[r²SCAN] Zr4As5 [P-3m1]: unit-cell volume (Z = 1) = 195.8 Å³
[mBEEF] Ti6LiAs2 [P-62m]: cell volume V (9 atoms) = 140.1 Å³
[r²SCAN] Al2TaNbO8 [Cmmm]: volume of the conventional unit cell = 247.6 Å³, number of atoms in the cell = 24, volume per atom = 10.32 Å³
[rev-vdW-DF2] ThScAs2 [P4/mmm]: volume of the conventional unit cell = 97.87 Å³, number of atoms in the cell = 4
[optB86b-vdW] KLa5Bi4Te2 [P-3m1]: cell volume V = 440.3 Å³, number of formula units Z = 1
[PET-OMat-S (machine-learned potential)] Pb2TeS [P4/mmm]: unit cell volume = 126.2 Å³, number of formula units Z = 1
[rVV10] C8H18N2Te4 [C2/m]: conventional cell volume = 859.4 Å³, number of atoms in the cell = 64
[EAM (force field)] Fe4Co6NiPd5 [P-1] (remark: doubtful: this method may have relaxed the cell to another structure than the given one): unit cell volume = 199.9 Å³, number of atoms in the cell = 16, volume per atom = 12.50 Å³